DFT results

amorphous Si3N4, Ti on Si's site, mean over sites by HSE06 (remark: this method missed its lab check in oxides; a learned potential made the glass) => vertical trap level above the valence band edge for q = 0 → -1 3.64 eV, vertical charge transition level below the CBM, charge 0 to -1 0.57 eV, vertical trap level above the valence band edge for q = -1 → 0 2.11 eV, vertical charge transition level below the CBM, charge -1 to 0 2.10 eV
a-O$_{0.6667}$Zr$_{0.1667}$Si$_{0.1667}$, Cl incorporated on the O site (ClO), mean over sites by HSE06 (remark: this method missed its lab check; a learned potential made the glass; only 2 of 6 sites gave a value) => vertical trap level above the valence band edge for q = -1 → 0 2.21 eV, vertical charge transition level below the CBM, charge -1 to 0 3.36 eV